Simulation summary

Task: estimate the r2SCAN meta-GGA result for hexagonal Al₂B₆Zr [P6/mmm, No. 191].
Answer: Fermi-level DOS projected onto Zr 4d orbitals (per eV per Zr atom) 0.48, Fermi-level DOS projected onto Al 3p orbitals (per eV per Al atom) 0.048 and Fermi-level DOS projected onto B 2p orbitals (per eV per B atom) 0.10

Q: What does r2SCAN meta-GGA give for orthorhombic Ce₂Co₃Ge₅ [Ibam, No. 72]?
A: The Fermi-level DOS projected onto Ce 5d orbitals (per eV per Ce atom) is 0.23, the Fermi-level DOS projected onto Ce 4f orbitals (per eV per Ce atom) is 2.07, the Fermi-level DOS projected onto Co 3d orbitals (per eV per Co atom) is 0.39, the Fermi-level DOS projected onto Ge 4s orbitals (per eV per Ge atom) is 0.014 and the Fermi-level DOS projected onto Ge 4p orbitals (per eV per Ge atom) is 0.13.

Task: estimate the r2SCAN meta-GGA result for tetragonal AuBaGa₂Zn [I4̄m2, No. 119].
Answer: Fermi-level DOS projected onto Ba 5d orbitals (per eV per Ba atom) 0.78, Fermi-level DOS projected onto Au 5d orbitals (per eV per Au atom) 0.12, Fermi-level DOS projected onto Zn 3d orbitals (per eV per Zn atom) 0.013, Fermi-level DOS projected onto Ga 4s orbitals (per eV per Ga atom) 0.058 and Fermi-level DOS projected onto Ga 4p orbitals (per eV per Ga atom) 0.73

Q: What does r2SCAN meta-GGA give for SrPd4Si4 [I4/m]?
A: The Fermi-level DOS projected onto Sr 4d orbitals (per eV per Sr atom) is 0.27, the Fermi-level DOS projected onto Pd 4d orbitals (per eV per Pd atom) is 0.055 and the Fermi-level DOS projected onto Si 3p orbitals (per eV per Si atom) is 0.14.

Task: estimate the r2SCAN meta-GGA result for Ta4CrMn3 [P4/mmm].
Answer: Fermi-level DOS projected onto Ta 5d orbitals (per eV per Ta atom) 0.14, Fermi-level DOS projected onto Cr 3d orbitals (per eV per Cr atom) 0.63 and Fermi-level DOS projected onto Mn 3d orbitals (per eV per Mn atom) 0.26

Task: estimate the r²SCAN+rVV10 result for monoclinic AgBa₆I₃Te₂ [C2/m, No. 12].
Answer: Fermi-level DOS projected onto Ag 4d orbitals (per eV per Ag atom) 0.036, Fermi-level DOS projected onto Ba 5d orbitals (per eV per Ba atom) 0.53, Fermi-level DOS projected onto Te 5s orbitals (per eV per Te atom) 0.002, Fermi-level DOS projected onto Te 5p orbitals (per eV per Te atom) 0.038 and Fermi-level DOS projected onto I 5p orbitals (per eV per I atom) 0.020

Task: estimate the r2SCAN meta-GGA result for hexagonal BNi₄Zr [P6/mmm, No. 191].
Answer: Fermi-level DOS projected onto Zr 4d orbitals (per eV per Zr atom) 0.54, Fermi-level DOS projected onto Ni 3d orbitals (per eV per Ni atom) 0.45 and Fermi-level DOS projected onto B 2p orbitals (per eV per B atom) 0.28

Task: estimate the r2SCAN meta-GGA result for rhombohedral Ba₂O₃₂Ta₁₅ [R3̄, No. 148].
Answer: Fermi-level DOS projected onto Ba 5d orbitals (per eV per Ba atom) 0.023, Fermi-level DOS projected onto Ta 5d orbitals (per eV per Ta atom) 0.54 and Fermi-level DOS projected onto O 2p orbitals (per eV per O atom) 0.049

Task: estimate the r2SCAN meta-GGA result for Co4AuSe8 [F-43m].
Answer: Fermi-level DOS projected onto Co 3d orbitals (per eV per Co atom) 0.73, Fermi-level DOS projected onto Au 5d orbitals (per eV per Au atom) 0.40 and Fermi-level DOS projected onto Se 4p orbitals (per eV per Se atom) 0.59

Q: What does r²SCAN+U+rVV10 give for monoclinic Cl₈Fe₂NaSr [C2/m, No. 12]?
A: The Fermi-level DOS projected onto Sr 4d orbitals (per eV per Sr atom) is 0.050, the Fermi-level DOS projected onto Fe 3d orbitals (per eV per Fe atom) is 4.12 and the Fermi-level DOS projected onto Cl 3p orbitals (per eV per Cl atom) is 0.21.

Task: estimate the r2SCAN meta-GGA result for Sc2Rh2Ga3Ge [Cm].
Answer: Fermi-level DOS projected onto Sc 3d orbitals (per eV per Sc atom) 0.74, Fermi-level DOS projected onto Rh 4d orbitals (per eV per Rh atom) 0.43, Fermi-level DOS projected onto Ga 4s orbitals (per eV per Ga atom) 0.031, Fermi-level DOS projected onto Ga 4p orbitals (per eV per Ga atom) 0.31, Fermi-level DOS projected onto Ge 4s orbitals (per eV per Ge atom) 0.026 and Fermi-level DOS projected onto Ge 4p orbitals (per eV per Ge atom) 0.25

Q: What does r2SCAN meta-GGA give for cubic AlCr₄Se₈ [F4̄3m, No. 216]?
A: The Fermi-level DOS projected onto Al 3p orbitals (per eV per Al atom) is 0.005, the Fermi-level DOS projected onto Cr 3d orbitals (per eV per Cr atom) is 0.71 and the Fermi-level DOS projected onto Se 4p orbitals (per eV per Se atom) is 0.70.

Task: estimate the r2SCAN meta-GGA result for YGa4 [P21/m].
Answer: Fermi-level DOS projected onto Y 4d orbitals (per eV per Y atom) 0.50, Fermi-level DOS projected onto Ga 4s orbitals (per eV per Ga atom) 0.021 and Fermi-level DOS projected onto Ga 4p orbitals (per eV per Ga atom) 0.14

Q: What does r2SCAN meta-GGA give for orthorhombic Al₂GaY [Cmcm, No. 63]?
A: The Fermi-level DOS projected onto Y 4d orbitals (per eV per Y atom) is 1.09, the Fermi-level DOS projected onto Ga 4s orbitals (per eV per Ga atom) is 0.041, the Fermi-level DOS projected onto Ga 4p orbitals (per eV per Ga atom) is 0.20 and the Fermi-level DOS projected onto Al 3p orbitals (per eV per Al atom) is 0.48.

Task: estimate the r2SCAN meta-GGA result for orthorhombic AuCu₂Pt [Pmmm, No. 47].
Answer: Fermi-level DOS projected onto Pt 5d orbitals (per eV per Pt atom) 0.31, Fermi-level DOS projected onto Cu 3d orbitals (per eV per Cu atom) 0.15 and Fermi-level DOS projected onto Au 5d orbitals (per eV per Au atom) 0.056

Task: estimate the r2SCAN meta-GGA result for tetragonal Hf₃Re₂Zn [P4/mmm, No. 123].
Answer: Fermi-level DOS projected onto Hf 5d orbitals (per eV per Hf atom) 0.50, Fermi-level DOS projected onto Re 5d orbitals (per eV per Re atom) 0.60 and Fermi-level DOS projected onto Zn 3d orbitals (per eV per Zn atom) 0.021

Q: What does r2SCAN meta-GGA give for orthorhombic In₄NiRuSr₂ [Amm2, No. 38]?
A: The Fermi-level DOS projected onto Sr 4d orbitals (per eV per Sr atom) is 0.37, the Fermi-level DOS projected onto Ni 3d orbitals (per eV per Ni atom) is 0.42, the Fermi-level DOS projected onto Ru 4d orbitals (per eV per Ru atom) is 1.28, the Fermi-level DOS projected onto In 5s orbitals (per eV per In atom) is 0.047 and the Fermi-level DOS projected onto In 5p orbitals (per eV per In atom) is 0.45.

Task: estimate the r2SCAN meta-GGA result for Y2AgIn [P4/mmm].
Answer: Fermi-level DOS projected onto Y 4d orbitals (per eV per Y atom) 0.92, Fermi-level DOS projected onto Ag 4d orbitals (per eV per Ag atom) 0.066, Fermi-level DOS projected onto In 5s orbitals (per eV per In atom) 0.020 and Fermi-level DOS projected onto In 5p orbitals (per eV per In atom) 0.32

Q: What does r2SCAN meta-GGA give for tetragonal Ge₁₀Ir₄Tb₅ [P4/mbm, No. 127]?
A: The Fermi-level DOS projected onto Tb 5d orbitals (per eV per Tb atom) is 0.41, the Fermi-level DOS projected onto Ir 5d orbitals (per eV per Ir atom) is 0.38, the Fermi-level DOS projected onto Ge 4s orbitals (per eV per Ge atom) is 0.026 and the Fermi-level DOS projected onto Ge 4p orbitals (per eV per Ge atom) is 0.23.

Q: What does r²SCAN+rVV10 give for rhombohedral Ba₂RhSn [R3m, No. 160]?
A: The Fermi-level DOS projected onto Ba 5d orbitals (per eV per Ba atom) is 0.69, the Fermi-level DOS projected onto Rh 4d orbitals (per eV per Rh atom) is 0.94, the Fermi-level DOS projected onto Sn 5s orbitals (per eV per Sn atom) is 0.045 and the Fermi-level DOS projected onto Sn 5p orbitals (per eV per Sn atom) is 0.88.

Task: estimate the r2SCAN meta-GGA result for orthorhombic Cu₅MgPd₆ [Cmmm, No. 65].
Answer: Fermi-level DOS projected onto Pd 4d orbitals (per eV per Pd atom) 0.15 and Fermi-level DOS projected onto Cu 3d orbitals (per eV per Cu atom) 0.15

Task: estimate the r2SCAN meta-GGA result for Ba3Ag2Sn9 [Immm].
Answer: Fermi-level DOS projected onto Ba 5d orbitals (per eV per Ba atom) 0.18, Fermi-level DOS projected onto Ag 4d orbitals (per eV per Ag atom) 0.041, Fermi-level DOS projected onto Sn 5s orbitals (per eV per Sn atom) 0.038 and Fermi-level DOS projected onto Sn 5p orbitals (per eV per Sn atom) 0.24

Task: estimate the r2SCAN meta-GGA result for orthorhombic LaMn₄Si₂ [Cmmm, No. 65].
Answer: Fermi-level DOS projected onto La 5d orbitals (per eV per La atom) 0.83, Fermi-level DOS projected onto La 4f orbitals (per eV per La atom) 0.059, Fermi-level DOS projected onto Mn 3d orbitals (per eV per Mn atom) 0.46 and Fermi-level DOS projected onto Si 3p orbitals (per eV per Si atom) 0.15

Task: estimate the r2SCAN meta-GGA result for cubic IrSbTa₆ [Pm3̄, No. 200].
Answer: Fermi-level DOS projected onto Ta 5d orbitals (per eV per Ta atom) 0.79, Fermi-level DOS projected onto Ir 5d orbitals (per eV per Ir atom) 0.42, Fermi-level DOS projected onto Sb 5s orbitals (per eV per Sb atom) 0.014 and Fermi-level DOS projected onto Sb 5p orbitals (per eV per Sb atom) 0.13

Task: estimate the r2SCAN meta-GGA result for In7Sn2 [P-31m].
Answer: Fermi-level DOS projected onto In 5s orbitals (per eV per In atom) 0.15, Fermi-level DOS projected onto In 5p orbitals (per eV per In atom) 0.32, Fermi-level DOS projected onto Sn 5s orbitals (per eV per Sn atom) 0.081 and Fermi-level DOS projected onto Sn 5p orbitals (per eV per Sn atom) 0.46

Q: What does r2SCAN meta-GGA give for rhombohedral AgMg₄ [R3̄m, No. 166]?
A: The Fermi-level DOS projected onto Ag 4d orbitals (per eV per Ag atom) is 0.032.

Q: What does r2SCAN meta-GGA give for monoclinic PtS₂SeY₄ [P2/m, No. 10]?
A: The Fermi-level DOS projected onto Y 4d orbitals (per eV per Y atom) is 0.74, the Fermi-level DOS projected onto Pt 5d orbitals (per eV per Pt atom) is 0.11, the Fermi-level DOS projected onto Se 4p orbitals (per eV per Se atom) is 0.067 and the Fermi-level DOS projected onto S 3p orbitals (per eV per S atom) is 0.078.

Task: estimate the r2SCAN meta-GGA result for orthorhombic Pd₉Rh₄Ti₁₁ [Cmmm, No. 65].
Answer: Fermi-level DOS projected onto Ti 3d orbitals (per eV per Ti atom) 0.92, Fermi-level DOS projected onto Rh 4d orbitals (per eV per Rh atom) 0.19 and Fermi-level DOS projected onto Pd 4d orbitals (per eV per Pd atom) 0.21

Task: estimate the r2SCAN meta-GGA result for monoclinic CuNi₃Rh [P2₁/m, No. 11].
Answer: Fermi-level DOS projected onto Ni 3d orbitals (per eV per Ni atom) 1.05, Fermi-level DOS projected onto Rh 4d orbitals (per eV per Rh atom) 0.82 and Fermi-level DOS projected onto Cu 3d orbitals (per eV per Cu atom) 0.24

Task: estimate the r2SCAN meta-GGA result for tetragonal Al₁₆La₄Ni₃ [P4/mmm, No. 123].
Answer: Fermi-level DOS projected onto La 5d orbitals (per eV per La atom) 0.39, Fermi-level DOS projected onto La 4f orbitals (per eV per La atom) 0.082, Fermi-level DOS projected onto Ni 3d orbitals (per eV per Ni atom) 0.27 and Fermi-level DOS projected onto Al 3p orbitals (per eV per Al atom) 0.16

Q: What does r2SCAN meta-GGA give for TiRhIr2Al4 [R-3m]?
A: The Fermi-level DOS projected onto Ti 3d orbitals (per eV per Ti atom) is 1.66, the Fermi-level DOS projected onto Rh 4d orbitals (per eV per Rh atom) is 0.29, the Fermi-level DOS projected onto Ir 5d orbitals (per eV per Ir atom) is 0.28 and the Fermi-level DOS projected onto Al 3p orbitals (per eV per Al atom) is 0.13.

Q: What does r2SCAN meta-GGA give for YPtGe [Pnma]?
A: The Fermi-level DOS projected onto Y 4d orbitals (per eV per Y atom) is 0.47, the Fermi-level DOS projected onto Pt 5d orbitals (per eV per Pt atom) is 0.23, the Fermi-level DOS projected onto Ge 4s orbitals (per eV per Ge atom) is 0.024 and the Fermi-level DOS projected onto Ge 4p orbitals (per eV per Ge atom) is 0.36.